Crystal & Space group & Case & Theory & Result \\
\hline
BiSeO & I4/mmm, #139 & +1% uniaxial strain along [001] & SCAN+rVV10 & atomic volume 21 A^3/atom \\
LaTa4Ge2 & Cmmm, #65 & - & DFT (r2SCAN) & Im ε_inter at ħω = 3 eV 15; Im ε_inter at ħω = 5 eV 13 \\
Y3Zr2Sb3 & P63/mcm & - & r2SCAN+rVV10 & CIELAB lightness 71; CIE 1976 a* coordinate 1; b* (CIELAB color) 5; C* 5 \\
Pd2Cu2Zn & I4/mmm, #139 & on the lattice of Pd2Au2Zn & optB88-vdW & average DOS within approximately ±0.2 eV of the Fermi level 0.313 states/eV per atom \\